First-principles data

Task: estimate the r2SCAN result for Ni8Rh2Sn (space group No. 12).
Answer: conventional cell volume 263.3 Å³ and number of atoms in the cell 22

Task: estimate the PBEsol result for ScHfZr6 (space group No. 38).
Answer: volume of the unit cell (16 atoms) 358.0 Å³

Task: estimate the r2SCAN result for CuBeAlSi2S7 (space group No. 169).
Answer: unit cell volume 1539 Å³ and number of formula units Z 6

Q: What does LDA give for NaBeBi (space group P63/mmc)?
A: The volume of the unit cell is 138.9 Å³ and the number of atoms in the cell is 6.

Task: estimate the rev-vdW-DF2 result for rock-salt uranium(III) nitride.
Answer: conventional cell volume 113.9 Å³, number of formula units Z 4 and volume per atom 14.24 Å³

Task: estimate the r2SCAN result for BaSrZr2O6 (space group No. 26).
Answer: unit-cell volume 288.0 Å³ and number of formula units Z 2

Task: estimate the vdW-DF result for Cd6Te5Se (space group Cm).
Answer: cell volume V (Z = 2) 906.7 Å³ and volume per atom 37.78 Å³

Q: What does SevenNet-0 (machine-learned potential) give for Cs6H2ClF3 (space group No. 8)?
A: The unit cell volume (24 atoms) is 816.0 Å³.

Q: What does r2SCAN give for Ni6BSi2 (space group No. 189)?
A: The unit cell volume is 89.93 Å³ and the number of formula units Z is 1.

Task: estimate the r2SCAN result for TaTc (space group No. 221).
Answer: conventional cell volume (Z = 1) 31.84 Å³

Task: estimate the r2SCAN+rVV10 result for Rb3MoBr6 (space group R-3c).
Answer: cell volume V (hexagonal axes, Z = 6) 2131 Å³ and volume per atom 35.52 Å³

Q: What does HSE06 give for Zn5Se4Te (space group No. 119)?
A: The cell volume V is 485.5 Å³ and the number of formula units Z is 2.

Q: What does r2SCAN give for BaAg2 (space group P6/mmm)?
A: The unit cell volume (Z = 1) is 89.46 Å³.

Q: What does PBE give for Lu2Co3Si5 (space group No. 15)?
A: The unit cell volume (Z = 4) is 575.2 Å³.

Q: What does r2SCAN give for Ta2O2N (space group P63/m)?
A: The unit cell volume (60 atoms) is 699.0 Å³.

Q: What does WC give for TlSe-type InGaSe2 (space group I4/mcm)?
A: The cell volume is 391.4 Å³ and the number of formula units Z is 4.